{"formula": "monoclinic CsAg(NO3)2", "sg": "#12", "case": "valence-band holes", "xc": "HSE06 with spin–orbit coupling", "remark": "The holes are so heavy that they may hop rather than move in bands, which the calculation assumes", "peak τ-scaled power factor σS²/τ at 300 K [×10¹⁰ W/(m K² s)]": 10, "peak τ-scaled power factor σS²/τ at 600 K [×10¹⁰ W/(m K² s)]": 10, "peak τ-scaled power factor σS²/τ at 900 K [×10¹⁰ W/(m K² s)]": 9.2}
{"formula": "tetragonal magnesium zirconium manganese germanide MgZrMn2Ge2", "sg": "#99", "xc": "r²SCAN", "ħω_p [eV]": 0.96, "Fermi velocity vF (rms) [×10⁵ m/s]": 1.61, "product of electrical resistivity ρ and carrier mean free path λ [×10⁻¹⁶ Ω m²]": 96.0, "lowest plasma frequency ωp [eV]": 0.96, "maximum plasma frequency [eV]": 0.97, "figure of merit ρλ along the optimal transport axis [×10⁻¹⁶ Ω m²]": 94.8}
{"formula": "rhombohedral francium potassium copper phosphide FrK2Cu3P2", "sg": "#166", "xc": "r²SCAN+rVV10 shifted to the HSE06 gap", "calculated absorption onset relative to the band gap [eV]": 0.05, "direct absorption onset at α = 10 μm⁻¹ [eV]": 2.44, "α_direct at λ = 589 nm [per μm]": 3.0, "limiting efficiency of a 0.5-micrometre-thick solar cell based on the direct absorption spectrum [%]": 22.6}
{"formula": "cubic gallium aluminum arsenide GaAl3As4", "sg": "#215", "xc": "r²SCAN", "ΔE_hull [meV atom⁻¹]": 3, "energy of cohesion [eV per atom]": 3.72, "crystal density [g cm⁻³]": 4.09}